Crystal, Symmetry, System, Functional, Remark, Result
Ag2Cr2AsS6, C2/m, -, DFT-r2SCAN, -, net spin moment 0.00 μB/atom
Ag2Al2SeS3, C2, "Mg_Al center, growth conditions giving the lowest defect formation energy", r²SCAN with HSE06 band edges, -, energy of defect formation with the Fermi level at the gap centre 0.39 eV
Sr2Al7GaS14, P1, -, optPBE-vdW, -, effective mass of electrons 0.61 mₑ
YRh2Zn10, Fmmm, -, DFT-r2SCAN, -, interband imaginary permittivity ε″ at 0.5 eV 123; interband imaginary permittivity ε″ at 0.75 eV 61; interband imaginary permittivity ε″ at 1 eV 46; interband imaginary permittivity ε″ at 1.25 eV 30; interband imaginary permittivity ε″ at 1.5 eV 20; interband imaginary permittivity ε″ at 2 eV 15
PtCoO2 (0001)/Lu2Sn2O7 (110) junction, -, -, r²SCAN+rVV10, this method failed a lab check: work of separation, ideal work of separation 1.93 J/m^2
monoclinic AlNbO4, C2/m, "F on O's site, site 4i at 0.14 0 0.03", DFT-HSE06, -, (+1/0) CTL above the VBM 3.93 eV; (+1/0) CTL below the CBM 1.18 eV
BeGeAs2, I-42d, -, "full matrix elements in PBEsol, on HSE06's bands", -, mobility of holes computed using the full matrix elements 750 cm²/Vs
Ba2HfS4 (101)/Ca2PI (0001) junction, -, -, r²SCAN+rVV10, -, ideal work of separation 0.459 J/m^2; shortest nearest-neighbor distance across the interface 2.85 Å; dipole potential step across the interface -0.701 eV
BaSrPd2In2, P-3m1, -, DFT-r2SCAN, -, modulus of elasticity in shear 5.9 GPa; Young's modulus of elasticity 17.0 GPa; ν 0.43; calculated density 6.47 g/cm³; modulus of hydrostatic compression 35.8 GPa; universal elastic anisotropy index 6.9
Ba4Cu3Al, Pmm2, -, DFT-r2SCAN, -, density of electronic states at εF 0.91 per eV per atom
Fe6CoAl, R3m, elements: metals, DFT-r2SCAN, -, lowest E_f (antisite pair) -0.07 eV
Rb2Li14Pb3O14, Immm, "Cr_Li center, Wyckoff position 8l (0, 0.35, 0.27), growth limit with the lowest defect formation energy", r²SCAN with HSE06 band edges, further charges may be stable, energy of defect formation with the Fermi level at the gap centre 3.13 eV